Computed values

1. amorphous Al2O3, interstitial Ag, mean over sites: hybrid DFT (HSE06) (remark: this method missed its lab check; a learned potential made the glass; often inside a band) vertical transition level (0 → -1) relative to the valence band maximum 5.44 eV, vertical (Franck–Condon) 0 → -1 transition level below the CBM 0.03 eV
2. amorphous HfO2, substitutional Lu impurity at the Hf site (Lu_Hf), mean over sites: hybrid DFT (HSE06) (remark: this method missed its lab check; a learned potential made the glass) vertical transition level (0 → -1) relative to the valence band maximum 2.56 eV, vertical (Franck–Condon) 0 → -1 transition level below the CBM 3.05 eV